{"formula": "Pt7Ag6", "sg": "R-3m", "xc": "r2SCAN meta-GGA", "lightness in the CIE L*a*b* color space": 83, "CIELAB a* (+ red, − green)": 0.00, "CIELAB b* (+ yellow, − blue)": 7, "chroma in the CIE L*a*b* colour space": 7}
{"formula": "Mg5Ca3", "sg": "Cmmm, #65", "xc": "r2SCAN meta-GGA", "hyperbolic bandwidth [eV]": 0.00, "average interband dielectric loss factor ε″ over the 800–2500 nm band": 24}